Calculations on PdSiS4 (C2/m) with PBEsol+DMFT yield a largest lasting moment of a d shell in the paramagnet of 0.000 μB and a largest instantaneous moment of a d shell of 0.991 μB.